Simulation summary

formula & symmetry & functional & remark & result \\
\hline
CaNiAg4 & P-6m2 & optPBE-vdW & - & density of states within about 0.2 eV of the Fermi level 0.406 states/eV per atom \\
HgAsO3 & P-31m & HSE & - & calculated band gap 2.54 eV \\
TiIn4N5 & I-4m2 & r²SCAN & without LO-TO splitting & top optical phonon 582 cm⁻¹ \\
FeAt2 & Ibam & r2SCAN+rVV10 & - & mean electron mass 5.60 electron masses \\
BaAl2Si3O4N4 & Cmc21 & r2SCAN + spin-orbit coupling & - & valence spin splitting 0.00 meV; conduction spin splitting 0.00 meV \\
AuCuAl2Te4 & I-42m & PET-OMAD-S+D3(BJ) (machine-learned potential) & - & volume 27.3 Å³ per atom \\
SrAu2GaSn & P4/nmm & r²SCAN & - & reflectance (450 nm) 51 %; reflectance (550 nm) 65 %; reflectance (633 nm) 67 %; reflectance (650 nm) 66 % \\
Co2Pt3O8 & C2/m & r2SCAN+U & - & volume 11.5 Å³ per atom \\
amorphous iron-cobalt-molybdenum-boron alloy (55 at.% Fe, 12 at.% Co, 12 at.% Mo and 21 at.% B) & - & r²SCAN & a learned potential made the glass & density 7.863 g/cm³; mean coordination 12.13; mean bond length 2.500 Å; formation energy 0.070 eV/atom \\
Ba5Te4Se & Immm & r2SCAN+rVV10 & - & vibrational free energy (50 K) 14 meV/atom; vibrational free energy (100 K) 5 meV/atom; vibrational free energy (200 K) -28 meV/atom; vibrational free energy (298 K) -73 meV/atom; vibrational free energy (600 K) -256 meV/atom; vibrational free energy (1000 K) -560 meV/atom \\
HfSnMoO6 & P42nm & r²SCAN & - & hole mass (in the ab plane) 7.1 m_e \\
SrCaPd10 & Pmmm & r²SCAN & - & field gradient Vzz (Sr) 4.83 ×10²¹ V/m²; field gradient's asymmetry (Sr) 0.02; quadrupole coupling size (Sr) 35.6 MHz; highest NQR line (Sr) 5.94 MHz; field gradient Vzz (Ca) 2.65 ×10²¹ V/m²; field gradient's asymmetry (Ca) 0.03 \\
BaBe2Ge2O7 & Pmn21 & r²SCAN & - & mean electron mass 0.46 electron masses \\
InGa2F9 & P321 & r²SCAN & - & elastic constant (C11) 56.8 GPa; elastic constant (C12) -18.1 GPa; elastic constant (C13) 31.2 GPa; elastic constant (C33) 153 GPa; elastic constant (C44) 55.9 GPa; elastic constant (C14) -24.2 GPa \\
V4GaC2Sb & P-6m2 & r²SCAN & - & states at the Fermi level per eV per atom of its element (V 3d) 0.86; states at the Fermi level per eV per atom of its element (Ga 4s) 0.024; states at the Fermi level per eV per atom of its element (Ga 4p) 0.15; states at the Fermi level per eV per atom of its element (C 2p) 0.068; states at the Fermi level per eV per atom of its element (Sb 5s) 0.049; states at the Fermi level per eV per atom of its element (Sb 5p) 0.25 \\
rock-salt LaSb & Fm-3m & HSE06 + spin-orbit coupling & - & undoped Seebeck coefficient with scattering by density of states (300 K) -4 μV/K; undoped Seebeck coefficient with scattering by density of states (600 K) -7 μV/K; undoped Seebeck coefficient with scattering by density of states (900 K) -10 μV/K \\